DFT results

KDy2Cl7 (potassium dysprosium chloride) [P2_1/c, #14] by r²SCAN+rVV10 -> electric field gradient Vzz at K 0.84 ×10²¹ V/m², electric field gradient asymmetry η at the potassium nucleus 0.64, K quadrupolar coupling magnitude 1.23 MHz, highest zero-field quadrupole resonance frequency of the K nuclei 0.653 MHz
CsIr2As2 (cesium iridium arsenide) [I4/mmm, #139] by r²SCAN -> DOS at EF with SOC 0.25 per eV per atom
zinc-blende FeN, double counting: fixed, bands: r2scan, kelvin: 600 by r²SCAN+DMFT at 600 K with a fixed double counting -> magnetic-ion PDOS normalized to the total DOS at the poorer DMFT gap edge (0 when the gap is absent or determined by a wide band) 0.00 %
LiMo2SbO8 [C2/c, #15] by r²SCAN -> strongest infrared line wavenumber 688 1/cm, maximum IR mode intensity 2754 km/mol, total intensity of the IR-active modes 13962 km/mol, highest LO frequency of the IR-active modes 956 1/cm